DFT results

* HfZn5 in P-62m, hexagonal: r2SCAN meta-GGA E_form -0.10 eV atom⁻¹
* SmGaGe in P3m1, trigonal: r2SCAN meta-GGA E_form -0.80 eV atom⁻¹
* Mg6S5Se in R3, rhombohedral: MACE-MPA-0 (machine-learned potential) E_form -1.40 eV atom⁻¹
* CuPt3O6 in Cmmm: r2SCAN+U E_form -0.74 eV atom⁻¹
* alpha-InCl in P213: r2SCAN meta-GGA E_form -0.98 eV atom⁻¹; vs measured: formation enthalpy = -186.2 kJ/mol (298.15 K)
* Cd12Ge17B8O58 in P-4, tetragonal: r2SCAN+rVV10 E_form -1.94 eV atom⁻¹
* tetragonal cobalt monoselenide: r2SCAN+rVV10 E_form -0.19 eV atom⁻¹; vs measured: CoSe (P63/mmc): formation enthalpy = -14.6 kcal/mol (298 K)
* ZnP4 in P41212: r2SCAN+rVV10 E_form -0.15 eV atom⁻¹